According to PBEsol, Re1 Ta4 W1 (space group P4/mmm, no. 123) has a frequency of the lowest Γ-point optical mode (negative values denote imaginary frequencies) of 76.06 cm^-1.
At the PET-OMat-S (machine-learned potential) level, Al2 Cu4 Y1 (space group I4/mmm, no. 139) shows a frequency of the lowest Γ-point optical mode (negative values denote imaginary frequencies) of 109.5 cm^-1.
According to BEEF-vdW, Au1 Si1 Y1 (space group P6$_{3}$mc, no. 186) has a frequency of the lowest Γ-point optical mode (negative values denote imaginary frequencies) of 62.81 cm^-1.
At the PET-OMat-S (machine-learned potential) level, Ga5 In1 P6 (space group R3, no. 146) shows a frequency of the lowest Γ-point optical mode (negative values denote imaginary frequencies) of 68.19 cm^-1.